| crystal | symmetry | system | functional | frequency at 50% cumulative lattice thermal conductivity [cm⁻¹] | frequency at 90% cumulative lattice thermal conductivity [cm⁻¹] |
|---|---|---|---|---|---|
| tetragonal BeO (beryllia) | No. 136 | temperature: 300 K | r²SCAN | 259 | 474 |
| Sm3CuSiS7 | P63 | at 300 K | r²SCAN | 41 | 101 |
| BaAl2Te4 | P4/nbm | at 600 K | r2SCAN+rVV10 | 32 | 289 |
| rhombohedral Ca₃UO₆ (tricalcium uranate) | No. 148 | temperature: 600 K | r²SCAN | 55 | 211 |
| orthorhombic Al₂SiO₄F₂ | No. 62 | temperature: 600 K | r²SCAN | 115 | 324 |
| monoclinic SrCaTi₂Ge₂O₁₀ | No. 4 | temperature: 600 K | r²SCAN | 69 | 463 |
| triclinic CuMn₂(PO₄)₃ | No. 2 | temperature: 300 K | r2SCAN+U | 92 | 351 |
| trigonal Ba₆PtTi₅O₁₈ | No. 156 | temperature: 600 K | r²SCAN | 57 | 209 |
| La2Te4SeS | Amm2 | at 300 K | r2SCAN+rVV10 | 67 | 118 |